DFT results

crystal; symmetry; method; result
orthorhombic MgIrZn; Imma; r2SCAN meta-GGA; cell volume (12 atoms) 187.7 Å³
Ba3STe2; P-3m1; HSE06 hybrid DFT; "conventional cell volume 238.3 Å³; number of formula units Z 1; volume per atom 39.71 Å³"
GaAl2As3; P3m1; MS2; "unit cell volume 137.8 Å³; number of formula units Z 1"
ZnTh2HfP2N8; P1; r2SCAN meta-GGA; cell volume V (Z = 1) 189.7 Å³
orthorhombic Pt3Au2Ag; Amm2; PET-OMAD-S (machine-learned potential); "unit cell volume 190.6 Å³; number of atoms in the cell 12; volume per atom 15.88 Å³"
C4H6O2; P21/c; PET-OMat-S+D3(BJ) (machine-learned potential); "volume of the unit cell 824.9 Å³; number of atoms in the cell 96"
orthorhombic Sc4As3Se; Cmmm; r2SCAN meta-GGA; "volume of the unit cell 327.2 Å³; number of formula units Z 2"
Hg5S3SeTe; R3m; Stillinger-Weber (force field); "unit cell volume (hexagonal axes) 815.0 Å³; number of atoms in the cell 30"
rhombohedral GeSi8C; R3m; DFT (PBEsol); volume of the unit cell (hexagonal axes, Z = 3) 548.6 Å³
KCu3Se2; C2/m; r2SCAN meta-GGA; "unit cell volume 471.4 Å³; number of atoms in the cell 24"
monoclinic CCl3F3Pb; C2/m; r²SCAN+D3(BJ); "volume of the conventional unit cell 768.6 Å³; number of atoms in the cell 32"
B-tantalum(V) oxide; -; r2SCAN meta-GGA; unit cell volume (28 atoms) 335.4 Å³
monoclinic In3BAsSb3; Pm; HSE06 hybrid DFT; "cell volume V 229.9 Å³; number of formula units Z 1; volume per atom 28.74 Å³"
Zr2S; P-3m1; r²SCAN+rVV10; "conventional cell volume 60.48 Å³; number of formula units Z 1; volume per atom 20.16 Å³"
monoclinic SnGeSSe; Pm; r²SCAN+rVV10; "unit cell volume 194.5 Å³; number of formula units Z 2"
GaAlNBi; Pmm2; PET-MAD-S 1.6 (machine-learned potential); unit cell volume (4 atoms) 77.50 Å³
CuAu-ordered GaInP2; P-4m2; DFT (PBEsol); "volume of the unit cell 90.51 Å³; number of formula units Z 1"
MoNi8; I4/mmm; r²SCAN+rVV10; "cell volume V 194.8 Å³; number of atoms in the cell 18"
Rb3AsS3; P213; r²SCANh; "conventional cell volume 938.0 Å³; number of atoms in the cell 28"
tetragonal Sr2HfTiO6; P4/mmm; DFT (PBE); "conventional cell volume 132.1 Å³; number of formula units Z 1; volume per atom 13.21 Å³"
rhombohedral Ni3Al4; R-3m; MACE-MPA-0 (machine-learned potential); "unit-cell volume (hexagonal axes) 311.5 Å³; number of formula units Z 3"
monoclinic LiCuAs2; P2_1/c; r2SCAN meta-GGA; cell volume (16 atoms) 281.0 Å³
cubic perovskite monostrontium ruthenate; -; r2SCAN meta-GGA; unit cell volume (Z = 1) 61.10 Å³
Pb2SnSTeSe; Cmcm; DFT (PBEsol); volume of the conventional unit cell (24 atoms) 691.5 Å³
AlGeBO5; Pnnm; r2SCAN meta-GGA; "unit-cell volume 310.1 Å³; number of formula units Z 4; volume per atom 9.690 Å³"
monoclinic TlY2F7; C2/m; DFT (PBE); "unit cell volume 594.8 Å³; number of atoms in the cell 40"
orthorhombic MoIrAl; Imma; DFT (PBEsol); "cell volume V 174.0 Å³; number of atoms in the cell 12; volume per atom 14.50 Å³"
orthorhombic ordered Hf0.5Ti0.5Si2; Amm2; PET-OMat-S (machine-learned potential); "cell volume V 184.9 Å³; number of atoms in the cell 12"
rhombohedral Ti2AlB2; R-3m; r2SCAN meta-GGA; unit cell volume (hexagonal axes, 15 atoms) 181.1 Å³
tetragonal PdPb2; I4/mcm; RPBE; volume of the unit cell (12 atoms) 307.3 Å³
monoclinic MgHgSe2; Pm; r2SCAN meta-GGA; "unit cell volume 111.4 Å³; number of formula units Z 1"
cubic perovskite sodium metaniobate; -; DFT (PBEsol); "cell volume V 61.38 Å³; number of formula units Z 1"